According to DFT (r2SCAN), Au5 Cs8 I1 in No. 82 has an E_form of -0.5 eV per atom.
At the DFT (r2SCAN) level, the (101) surface of YNi2Si in Pnma (ending in Y over Y and Si) shows an isotropic surface stress f (tensile positive) of 1.7 N/m.
According to DFT (r2SCAN), Co71Mo6B5P18 amorphous alloy (remark: a learned potential made the glass) has a constant-volume specific heat (harmonic approximation, 100 K) of 0.227 J/g·K, a constant-volume specific heat (harmonic approximation, 150 K) of 0.315 J/g·K, a constant-volume specific heat (harmonic approximation, 200 K) of 0.365 J/g·K, a constant-volume specific heat (harmonic approximation, 250 K) of 0.394 J/g·K, a constant-volume specific heat (harmonic approximation, 300 K) of 0.413 J/g·K and a constant-volume specific heat (harmonic approximation, 400 K) of 0.434 J/g·K.
According to DFT (r2SCAN), Ba3Y2WO9 in P-3m1 (remark: has imaginary modes) has a minimum phonon frequency (negative if imaginary) of -115 cm⁻¹ and a max. phonon frequency of 838 cm⁻¹.
According to r²SCAN+rVV10, LaSe2 in P21/c has a 1D u_rms(La) at 0 K of 0.036 Å and a 1D u_rms(Se) at 0 K of 0.043 Å.
According to DFT (r2SCAN), C3 Sn1 Ti4 in No. 194 has an occupation n_3d per Ti atom of 2.8, a normalized first moment of the occupied Ti 3d projected density of states about EF of -3.01 eV, an occupation n_5s per Sn atom of 1.4, a normalized first moment of the occupied Sn 5s projected density of states about EF of -7.85 eV, an occupation n_5p per Sn atom of 2.9 and an occupation n_2p per C atom of 3.4.
At the PET-OMAD-S (machine-learned potential) level, Pt1 Se3 Ta1 Te1 in No. 8 (remark: doubtful: it includes the strain energy of another functional's geometry) shows an E_form of -0.5 eV per atom.
According to DFT (r2SCAN), Hg2WO4 in C2/c has a calculated Kane energy parameter of the lowest vertical band-to-band transition of 1.71 eV.
According to DFT (r2SCAN), In2 Ni1 Sn4 Y2 in No. 65 has a dNN(Ni–In) of 2.67 Å, a dNN(Ni–Sn) of 2.67 Å, a shortest Sn–Sn bond length of 2.98 Å and a dNN(Y–Sn) of 3.14 Å.
According to r²SCAN+rVV10, CsRbGa2Cl8 in R-3 has a Rb quadrupolar coupling magnitude of 1.71 MHz, a position of the highest-frequency peak in the rubidium NQR spectrum of 0.856 MHz, a Vzz(Ga) of -0.45 ×10²¹ V/m², a gallium electric field gradient (EFG) asymmetry parameter of 0.00, a Ga quadrupolar coupling magnitude of 1.87 MHz and a position of the highest-frequency peak in the gallium NQR spectrum of 0.936 MHz.
According to DFT (r2SCAN), Mo1 Pd3 Pt4 in No. 139 has a Vzz(Mo) of -1.52 ×10²¹ V/m², a molybdenum electric field gradient (EFG) asymmetry parameter of 0.00, a Mo quadrupolar coupling magnitude of 0.808 MHz and a position of the highest-frequency peak in the molybdenum NQR spectrum of 0.243 MHz.
According to DFT (r2SCAN), O1 Si14 Sr13 in No. 12 has a DOS at the Fermi level of 0.35 per eV per atom.